With r2SCAN+rVV10, we obtain for LiTlUTe3 in Cmcm a magnitude of the spin contribution to the uranium magnetic moment in the presence of SOC of 2.04 μB. Calculations on orthorhombic PuSc2FeO8 in Cmmm with r2SCAN+U yield a magnitude of the spin contribution to the iron magnetic moment in the presence of SOC of 3.93 μB and a magnitude of the spin contribution to the plutonium magnetic moment in the presence of SOC of 1.19 μB. With r²SCAN, we obtain for tetragonal InMnTiHf in P4mm a magnitude of the spin contribution to the hafnium magnetic moment in the presence of SOC of 0.35 μB, a magnitude of the spin contribution to the titanium magnetic moment in the presence of SOC of 0.95 μB, a magnitude of the spin contribution to the manganese magnetic moment in the presence of SOC of 2.69 μB and a net spin moment with SOC of 0.87 μB per formula unit. With r²SCAN, we obtain for HfTiMn2 in Fm-3m a magnitude of the spin contribution to the hafnium magnetic moment in the presence of SOC of 0.37 μB, a magnitude of the spin contribution to the titanium magnetic moment in the presence of SOC of 1.25 μB, a magnitude of the spin contribution to the manganese magnetic moment in the presence of SOC of 3.04 μB and a net spin moment with SOC of 3.59 μB per formula unit. With r2SCAN+rVV10, we obtain for LiNpZrSe4 in Imma a magnitude of the spin contribution to the neptunium magnetic moment in the presence of SOC of 3.47 μB and a net spin moment with SOC of 3.86 μB per formula unit. With r²SCAN, we obtain for YTiSn in P4/nmm a magnitude of the spin contribution to the yttrium magnetic moment in the presence of SOC of 0.17 μB, a magnitude of the spin contribution to the titanium magnetic moment in the presence of SOC of 0.83 μB and a net spin moment with SOC of 0.57 μB per formula unit. Calculations on monoclinic PtLaCa2O6 in P21/c with r²SCAN yield a magnitude of the spin contribution to the platinum magnetic moment in the presence of SOC of 0.21 μB and a net spin moment with SOC of 0.58 μB per formula unit. With r²SCAN, we obtain for cubic IrYbF6 in Fm-3m a magnitude of the spin contribution to the ytterbium magnetic moment in the presence of SOC of 0.68 μB and a net spin moment with SOC of 0.79 μB per formula unit. With r2SCAN+rVV10, we obtain for monoclinic CeTe2Br2 in C2/m a magnitude of the spin contribution to the cerium magnetic moment in the presence of SOC of 0.70 μB. Calculations on CsPaSe2 in P21/m with r2SCAN+rVV10 yield a magnitude of the spin contribution to the protactinium magnetic moment in the presence of SOC of 1.25 μB and a net spin moment with SOC of 1.94 μB per formula unit. Calculations on monoclinic UNaRb2I6 in P21/c with r2SCAN+U yield a magnitude of the spin contribution to the uranium magnetic moment in the presence of SOC of 2.76 μB and a net spin moment with SOC of 2.90 μB per formula unit. With r2SCAN+rVV10, we obtain for monoclinic PuCa2I6 in C2/m a magnitude of the spin contribution to the plutonium magnetic moment in the presence of SOC of 5.36 μB and a net spin moment with SOC of 5.86 μB per formula unit. Calculations on hexagonal Bi2CrTi6 in P-62m with r²SCAN yield a magnitude of the spin contribution to the chromium magnetic moment in the presence of SOC of 1.83 μB. With r²SCAN, we obtain for triclinic K2Np3O14Se2 in P-1 a magnitude of the spin contribution to the neptunium magnetic moment in the presence of SOC of 0.73 μB. With r²SCAN, we obtain for tetragonal ReK3ClF6 in P4/mbm a magnitude of the spin contribution to the rhenium magnetic moment in the presence of SOC of 1.44 μB and a net spin moment with SOC of 2.95 μB per formula unit. With r²SCAN, we obtain for orthorhombic TiPaLiS4 in Imma a magnitude of the spin contribution to the protactinium magnetic moment in the presence of SOC of 0.47 μB, a magnitude of the spin contribution to the titanium magnetic moment in the presence of SOC of 1.02 μB and a net spin moment with SOC of 1.94 μB per formula unit.